Simulation summary

Formula, Symmetry, Method, Remark, Magnetic moment per formula unit [μB]
CaMg3Si4P8, P-4, DFT-r2SCAN, -, 0.00
Fe2PtNi, Pmmm, DFT (LDA), -, 6.03
VMo3Se7Te, P3m1, rev-vdW-DF2, another spin order may be lower, 0.82
KFeSiO4, Pna21, r2SCAN+U+rVV10, -, 0.00